DFT results

[r2SCAN] MoMn₂ in #194: average Bader volume per Mo atom = 16.5 Å3, average Bader volume per Mn atom = 12.1 Å3
[r2SCAN] Sc₂Al (10-10) in #194, a half layer of Sc termination above ScAl: surface energy γ = 1.50 J m-2
[r2SCAN+rVV10] RbPdI₂Br₆ in #1: E_f = -0.51 eV/atom
[r2SCAN] Mg₅NiAg₄ in #123: E_f = -0.17 eV/atom